First-principles data

At the vdW-DF-cx level, monoclinic Ge$_5$P$_{12}$Se$_5$ in Pm shows a theoretical band gap of 0.2 eV.
According to r2SCAN meta-GGA, orthorhombic Cr$_3$Ta$_2$Si in Cmcm (no spin) has a volume of 14 Å³/atom.
According to HSE06 with spin–orbit coupling, electrons in NbO(PO4) in Pna21 has a highest power factor over relaxation time (300 K) of 28 ×10¹⁰ W/(m K² s), a highest power factor over relaxation time (600 K) of 40 ×10¹⁰ W/(m K² s) and a highest power factor over relaxation time (900 K) of 46 ×10¹⁰ W/(m K² s).
According to r2SCAN+rVV10, monoclinic Ga$_{15}$WSi$_8$Te$_8$ in C2 has a shear modulus of 32 GPa and a Young's modulus of 81 GPa.
At the r2SCAN+rVV10 level, ZrHfGeS6 in P3m1 shows a hole mass (harmonic mean over directions) of 0.714 m_e.
At the HSE06 hybrid DFT level, tetragonal MnNa$_2$GeS$_4$ in I$\bar{4}$ shows a volume of 24 Å³/atom.
According to r2SCAN+rVV10, monoclinic C$_5$H$_5$CdCl$_3$N$_4$ in P2$_1$/c has a mean electron mass of 5.30 m_e.
At the SCAN level, NiAs-type magnesium telluride shows an energy of formation of -0.9 eV/atom. Experimentally, MgTe (wurtzite, P63mc) has a formation enthalpy of -209.2 kJ/mol (298 K).
According to r2SCAN+U, ilmenite-type MnNiO$_3$ (at 300 K) has a frequency below which heat is carried in 100 nm grains (50%) of 128 cm-1 and a frequency below which heat is carried in 100 nm grains (90%) of 257 cm-1.
According to r2SCAN meta-GGA, MnFe6Ge6 in Immm has an energy of formation of 0.0 eV/atom.
At the GGA-PBEsol level, antiperovskite InTi$_3$C in Pm$\bar{3}$m shows a density of states within about 0.4 eV of the Fermi level of 0.717 states/eV per atom, a shear modulus (Hill average) of 99.91 GPa, a Young's modulus (Hill average) of 247.8 GPa, an elastic constant C11 of 319.9 GPa, an elastic constant C12 of 78.56 GPa and an elastic constant C44 of 88.04 GPa.
According to r2SCAN+rVV10, SrCaLa2S4 in P2/m has a permittivity at 633 nm (ε1) of 1.5 and a permittivity at 633 nm (ε2) of 1.6.
At the HSE06 with spin–orbit coupling level, monoclinic ScCuSrSe$_3$ in P2$_1$/m shows a undoped Seebeck coefficient (best conducting, 600 K) of -28 μV/K, a undoped Seebeck coefficient (best conducting, 900 K) of -45 μV/K, a undoped Seebeck coefficient (second, 600 K) of -948 μV/K, a undoped Seebeck coefficient (second, 900 K) of -695 μV/K, a undoped Seebeck coefficient (third, 600 K) of 976 μV/K and a undoped Seebeck coefficient (third, 900 K) of 759 μV/K.
According to HSE06 hybrid DFT, monoclinic WFeZn$_2$O$_6$ in P2$_1$/c has a theoretical band gap of 2.1 eV.
At the GGA-PBEsol level, cubic Ru$_{12}$W in Im$\bar{3}$ shows a volume of 14 Å³/atom.
At the r2SCAN meta-GGA level, monoclinic ordered GaTa$_{0.5}$Nb$_{0.5}$O$_4$ in P2 shows a density of 7.065 g/cm³, a mean distance to the nearest neighbour of 1.921 Å, a lattice constant a of 4.603 Å, a lattice constant b of 5.575 Å, a lattice constant c of 4.959 Å and a β of the conventional cell of 90.70 °.
According to r2SCAN+rVV10, Zn3InAlSe6 in R3 has a nearest neighbours (Zn–Se) of 2.38 Å, a nearest neighbours (Al–Se) of 2.39 Å and a nearest neighbours (In–Se) of 2.59 Å.
According to r2SCAN meta-GGA, CaBeZr2N4 in Cmcm has a distance to the next valence band of 0.00 eV.
According to r2SCAN+U+rVV10, RbCeCo2Cl8 in R-3 has a quadrupole coupling size (Co) of 7.12 MHz and a highest NQR line (Co) of 1.52 MHz.
At the r2SCAN meta-GGA level, rhombohedral PaLiCS in R$\bar{3}$m shows an energy of formation of -1.2 eV/atom.
According to r2SCAN+U, monoclinic Cu$_2$Sr$_4$O$_7$ in C2/m has a volume of 14 Å³/atom.
At the HSE06 hybrid DFT level, trigonal Zn$_2$LiK$_3$F$_9$ in P$\bar{3}$m1 shows a theoretical gap of one spin of 8.29 eV.
At the r2SCAN meta-GGA level, rhombohedral InPd$_4$Sc$_3$ in R$\bar{3}$m shows a unscreened plasma energy of free electrons of 4.35 eV, a least unscreened plasma energy over polarisations of 4.29 eV, a lowest plasmon of 11.36 eV, a plasmonic quality −ε1/ε2 at 633 nm of 0.58, a sunlight absorbed by an opaque piece of 40 % and a daylight through a 10 nm film of 53 %.
At the r2SCAN+rVV10 level, I41/a CaMoO4(001) on F-43m ZnS(100) shows a work of separation of 0.796 J/m², a shortest distance across of 2.15 Å and an interface dipole of -0.596 eV.
According to r2SCAN meta-GGA, monoclinic Ti$_2$AlAg$_2$S$_6$ in C2/m has a band centre from the valence band top (filled shells, S 3p) of -3.42 eV.
According to r2SCAN meta-GGA, triclinic strontium pyroborate in P$\bar{1}$ has an energy above hull of 12 meV/atom, a cohesive energy of 6.37 eV/atom and a density of 3.64 g/cm³.
At the r2SCAN meta-GGA level, SrCuAs2 in I4/mmm shows an energy of formation of -0.7 eV/atom.
At the HSE06 hybrid DFT level, orthorhombic GaBrCl$_2$ in Fddd shows a theoretical band gap of 4.1 eV.
According to r2SCAN meta-GGA, orthorhombic In$_3$Zn$_2$Sr$_2$ in Cmcm has a mean Bader charge (Sr) of 1.36 e, a mean Bader charge (Zn) of -0.32 e and a mean Bader charge (In) of -0.69 e.
According to SG4, a neutral Ca vacancy defect in cubic Ir$_4$Ca$_3$Ge$_4$ in I$\bar{4}$3m (33-atom cell) has a density of states within about 0.4 eV of the Fermi level of 0.446 states/eV per atom.
According to r2SCAN meta-GGA, tetragonal germanium dioxide (+2.4% uniaxial strain along [110], other dimensions held) has a mean distance to the nearest neighbour of 1.886 Å, a shortest distance from Ge to its first shell of neighbours of 1.878 Å and a longest distance from Ge to its first shell of neighbours of 1.963 Å.
According to r2SCAN meta-GGA, tetragonal Al$_4$Au$_3$AgBa$_2$ in P$\bar{4}$m2 has a volume of 23 Å³/atom.